K2Zn2MnS4 [C2/m] by r²SCAN => energy above the convex hull 40 meV/atom, cohesion energy 3.34 eV atom⁻¹, calculated density 3.26 g cm⁻³
NiAs-type nickel bismuthide(10-10) [P63/mmc, No. 194], Bi termination above 2 Ni by r²SCAN => out-of-plane displacement of outer bismuth atoms (positive away from the slab centre) -0.11 Å
TiRh2Zn [Fm-3m] by r²SCAN => imaginary part of the interband dielectric function at 3 eV 23, imaginary part of the interband dielectric function at 5 eV 8.0
triclinic Ge2 Mg1 O5 [P-1, No. 2], Mg vacancy (v_{Mg}) diffusion, ion charge: 2, path: the easiest by r²SCAN on a learned potential's paths => migration energy 2.56 eV
tetragonal Ag1 Au2 Cu1 [P4/mmm, No. 123] by r²SCAN => ρ (I ∥ a) at 300 K 2.7 μΩ·cm, ρ (I ∥ c) at 300 K 3.7 μΩ·cm
tetragonal Ag1 Sr4 Zn2 [I4/mmm, No. 139] by r²SCAN => principal EFG component Vzz at the Ag site 5.58 ×10²¹ V/m², EFG asymmetry (Ag) 0.00
monoclinic Bi1 Mo2 O7 [P2/c, No. 13] by r²SCAN => modulus of rigidity (G) 42 GPa, E-modulus 108 GPa
Ca2Pt4GaAl3 [P-4m2] by r²SCAN => resistivity–mean free path product along the worst axis 25.5 ×10⁻¹⁶ Ω m²